We ran PBEsol on TaSiC₂ (space group R3m, no. 160) and found that its unit cell volume (hexagonal axes) is 145.8 Å³ and its number of formula units Z is 3.
We ran r2SCAN+rVV10 on SnCl₄·2H₂O (space group Pbcn, no. 60) and found that its conventional cell volume (44 atoms) is 719.0 Å³.
We ran PBEsol on scheelite zirconium germanate and found that its unit cell volume is 249.7 Å³ and its number of atoms in the cell is 24.
We ran r2SCAN+rVV10 on Cs₆CmS₄ (space group P6₃mc, no. 186) and found that its cell volume V (22 atoms) is 896.9 Å³ and its volume per atom is 40.77 Å³.
We ran PBEsol on Hg₄SeS₂Te (space group Pm, no. 6) and found that its unit cell volume is 227.3 Å³ and its number of formula units Z is 1.
We ran r2SCAN on TiMo₄Cr₃N₈ (space group P3m1, no. 156) and found that its unit cell volume is 148.6 Å³, its number of formula units Z is 1 and its volume per atom is 9.285 Å³.
When InGaP2 (space group R-3m) is calculated with r2SCAN, the conventional cell volume (hexagonal axes) is 224.5 Å³ and the number of formula units Z is 3.
We ran r2SCAN on Mn₄CuSn₂Sb₂ (space group P6̄m2, no. 187) and found that its unit-cell volume (Z = 2) is 356.0 Å³.
We ran PET-MAD-S 1.6 (machine-learned potential) on Ir3CuAl4 (space group P2/m) and found that its unit cell volume is 109.0 Å³ and its number of formula units Z is 1.
When Ra₃Nb₄O₁₃ (space group C2/c, no. 15) is calculated with r2SCAN, the conventional cell volume (80 atoms) is 1615 Å³.
When ZnSiCl₆ (space group R3̄, no. 148) is calculated with PET-OMat-S (machine-learned potential), the volume of the unit cell (hexagonal axes) is 517.0 Å³ and the number of atoms in the cell is 24.
When Be₃TeSe₂ (space group P3₁, no. 144) is calculated with r2SCAN+rVV10, the conventional cell volume (Z = 3) is 337.9 Å³.
We ran r2SCAN on Zn₂AsI (space group I4̄2d, no. 122) and found that its volume of the unit cell is 437.8 Å³ and its number of formula units Z is 4.
We ran PET-OMAD-S (machine-learned potential) on LiZrIrSn (space group P4/nmm, no. 129) and found that its volume of the unit cell is 137.7 Å³, its number of formula units Z is 2 and its volume per atom is 17.21 Å³.
We ran r2SCAN+U on Li₂FeO₃ (space group Fddd, no. 70) and found that its unit cell volume is 813.1 Å³ and its number of formula units Z is 16.
When BaSrZrO₄ (space group C2/m, no. 12) is calculated with r2SCAN, the unit cell volume is 901.0 Å³ and the number of atoms in the cell is 56.
We ran revTPSS on CdCu3O4 (space group Pm) and found that its unit-cell volume (8 atoms) is 96.55 Å³.
When Sc₂La (space group Fd3̄m, no. 227) is calculated with PET-OMAD-S (machine-learned potential), the unit cell volume is 702.7 Å³, the number of formula units Z is 8 and the volume per atom is 29.28 Å³.
When SnBiSe2 (space group P21/m) is calculated with PBEsol, the unit cell volume is 213.4 Å³ and the number of atoms in the cell is 8.
We ran PET-OMat-S (machine-learned potential) on Ti₆BSi₂ (space group P6̄2m, no. 189) and found that its unit cell volume (9 atoms) is 132.5 Å³.
We ran PET-OMat-S (machine-learned potential) on ordered Ta₀.₅Nb₀.₅C (space group P4/mmm, no. 123) and found that its volume of the unit cell (4 atoms) is 45.31 Å³.
We ran PET-OMat-S (machine-learned potential) on Pt6Zn3Al2Ga (space group Cmmm) and found that its unit cell volume is 353.6 Å³, its number of formula units Z is 2 and its volume per atom is 14.73 Å³.
We ran PBE+U on La₄V₆O₁₉ (space group C2, no. 5) and found that its unit-cell volume (58 atoms) is 715.1 Å³.
When Gd3BiO6 (space group R-3) is calculated with r2SCAN, the unit cell volume (hexagonal axes) is 930.6 Å³ and the number of atoms in the cell is 60.